Computed values

DFT (r2SCAN) run on PdNbTi₃ (No. 12) finished: Re εr at 633 nm wavelength = -4.9, absorptive part ε2 of the complex permittivity for 633 nm light = 19
DFT (r2SCAN) run on Pt₄Ca₃Ge₄ (No. 71) finished: Re εr at 633 nm wavelength = -6.6, absorptive part ε2 of the complex permittivity for 633 nm light = 11
DFT (r2SCAN) run on ZnNb₄GeC₂ (No. 187) finished: Re εr at 633 nm wavelength = 4.6, absorptive part ε2 of the complex permittivity for 633 nm light = 20
DFT (r2SCAN) run on GaNi₂La₂ (No. 127) finished: Re εr at 633 nm wavelength = -1.3, absorptive part ε2 of the complex permittivity for 633 nm light = 20
DFT (r2SCAN) run on Sc₃SiC (No. 221) finished: Re εr at 633 nm wavelength = 8.3, absorptive part ε2 of the complex permittivity for 633 nm light = 16
DFT (r2SCAN) run on In₂Au₄Mg₂Ba₃ (No. 164) finished: Re εr at 633 nm wavelength = -8.0, absorptive part ε2 of the complex permittivity for 633 nm light = 14
DFT (r2SCAN) run on Cu₂BaSbAs (No. 129) finished: Re εr at 633 nm wavelength = 4.8, absorptive part ε2 of the complex permittivity for 633 nm light = 5.4
DFT (r2SCAN) run on InRh₅Y₂B₂ (No. 127) finished: Re εr at 633 nm wavelength = 3.9, absorptive part ε2 of the complex permittivity for 633 nm light = 19